{"compound": "Li2PuI6", "space_group": "P-31m, trigonal", "method": "r2SCAN+rVV10", "hole mass (in the ab plane) [m_e]": 2.8, "hole mass (along c) [m_e]": 11}
{"compound": "SrSnS3", "space_group": "Cmcm", "system": "at 600 K", "method": "r2SCAN", "cubic forces at classical thermal displacements percent of harmonic": 26, "four phonon percent of heat carrying phonons scattering": 11, "tunnelling percent of conductivity": 13}
{"compound": "AlAsO4", "space_group": "P3121", "method": "r2SCAN", "remark": "signs depend on the cell's orientation", "ions' part of the Pockels coefficient (r11) [pm/V]": -0.11, "ions' part of the Pockels coefficient (r41) [pm/V]": -0.19}
{"compound": "SrPdBi2O6", "space_group": "R3, rhombohedral", "system": "bismuth-site tellurium (site 2 of 2), 1 in 8", "method": "r2SCAN", "net spin moment of the cell [μB]": 1, "largest spin moment on one atom [μB]": 0.666}
{"compound": "Na3ErV2O8", "space_group": "P21/c, monoclinic", "method": "r2SCAN", "remark": "has imaginary modes; without LO-TO splitting", "top optical phonon [cm-1]": 959}
{"compound": "SrAuAl3", "space_group": "I4mm", "method": "r2SCAN", "states at Fermi level with spin-orbit coupling [per eV per atom]": 0.36}
{"compound": "Zr4NbGa3", "space_group": "I4/mcm, tetragonal", "system": "(1 0 1) face, outermost layer Zr, subsurface Ga", "method": "r2SCAN", "surface energy [J/m2]": 1.91}
{"compound": "Ni5CuGa4", "space_group": "P4/mmm", "system": "-2.4% biaxial strain in the (001) plane, other dimensions held", "method": "r2SCAN", "remark": "doubtful", "energy relative to the unstrained cell [meV/atom]": 16.05}
{"compound": "Na2RhF5", "space_group": "Cmcm, orthorhombic", "method": "r2SCAN", "mean Bader basin volume (Na) [Å³]": 8.8, "mean Bader basin volume (Rh) [Å³]": 12.3, "mean Bader basin volume (F) [Å³]": 16.2}
{"compound": "Ag2CdSnTe3S", "space_group": "Cm", "method": "HSE06", "volume [Å³/atom]": 31.5}
{"compound": "La2RhIrIn4", "space_group": "Amm2", "method": "r2SCAN", "energy of formation [eV/atom]": -0.73}
{"compound": "V6PdGe", "space_group": "Pm-3, cubic", "method": "r2SCAN + SOC", "orbital moments (spins along [111], V) [μB]": -0.013, "orbital moments (spins along [2 −1 −1], V) [μB]": -0.012}